First-principles data

Task: estimate the SevenNet-0 (machine-learned potential) result for FeMnNi [Cm, monoclinic].
Answer: unit cell volume 63.89 Å³, number of formula units Z 2 and volume per atom 10.65 Å³

Q: What does GGA-PBE give for Ga2AlBP4 [Pm]?
A: The unit cell volume is 146.8 Å³ and the number of formula units Z is 1.

Task: estimate the GGA-PBEsol result for Pt3Cd3Ga2 [Pmm2].
Answer: unit cell volume (Z = 1) 135.0 Å³

Task: estimate the r²SCAN result for Au6InZr [Pmm2, orthorhombic].
Answer: unit cell volume (8 atoms) 146.6 Å³

Task: estimate the r²SCAN+D3(BJ) result for C6H9N5Pd [P-1, triclinic].
Answer: unit cell volume 402.7 Å³ and number of formula units Z 2

Q: What does GGA-PBEsol give for ordered Sn0.4Si0.2Ge0.4 [C2/m, monoclinic]?
A: The unit cell volume is 217.0 Å³ and the number of atoms in the cell is 10.

Task: estimate the r²SCAN+rVV10 result for Mg2Sc2Se5 [C2/m, monoclinic].
Answer: unit cell volume 403.9 Å³, number of formula units Z 2 and volume per atom 22.44 Å³

Q: What does GGA-PBE give for Cu2GaInSe4 [I-42m, tetragonal]?
A: The unit cell volume (16 atoms) is 385.1 Å³.

Q: What does r²SCAN give for HfPt5Sn [P4/mmm, tetragonal]?
A: The unit cell volume (Z = 1) is 122.2 Å³ and the volume per atom is 17.46 Å³.

Q: What does r²SCAN give for AgF8Sr2 [Immm, orthorhombic]?
A: The unit cell volume is 290.0 Å³ and the number of formula units Z is 2.

Q: What does r²SCAN+rVV10 give for CdS3Zn2 [Cc, monoclinic]?
A: The unit cell volume (Z = 4) is 505.4 Å³ and the volume per atom is 21.06 Å³.

Task: estimate the r²SCAN result for Ni3Sn4 [C2/m].
Answer: unit cell volume (14 atoms) 248.7 Å³ and volume per atom 17.77 Å³

Q: What does r²SCAN give for K4WO5 [I4]?
A: The unit cell volume (20 atoms) is 351.0 Å³.

Q: What does DFT-LDA give for tin disulfide [Fd-3m, cubic]?
A: The unit cell volume is 1071 Å³, the number of formula units Z is 16 and the volume per atom is 22.32 Å³.

Task: estimate the r²SCAN result for GaIn7P5Sb3 [R3m, rhombohedral].
Answer: unit cell volume (hexagonal axes) 1361 Å³ and number of formula units Z 3

Task: estimate the r²SCAN result for BaMgNa2O8P2 [P-3, trigonal].
Answer: unit cell volume 169.4 Å³, number of formula units Z 1 and volume per atom 12.10 Å³